First-principles data

Formula, Space group, System, Method, d_max from Sb to its first coordination shell [Å], ΔV/V [%]
Al7P6Sb, Cm, under an applied pressure of 0.5 GPa, r2SCAN, 2.618, -0.584